r2SCAN+rVV10 with HSE06 band edges gives a C vacancy defect in triclinic C₁₀H₆N₂O₄ (P-1) (2i site at (0.06, 0.34, 0.18), in equilibrium with the host's decomposition products) a formation energy at the VBM for charge state 0 of 0.09 eV. r2SCAN+rVV10 with HSE06 band edges gives Be vacancy in CdBeTe2 (I-42d) (in the growth that favours it most) (remark: further charges may be stable) a formation energy at the VBM for charge state +3 of 2.19 eV, a formation energy at the VBM for charge state +2 of 1.69 eV, a formation energy at the VBM for charge state +1 of 1.80 eV, a formation energy at the VBM for charge state 0 of 1.99 eV, a formation energy at the VBM for charge state -1 of 2.18 eV and a formation energy at the VBM for charge state -2 of 2.80 eV.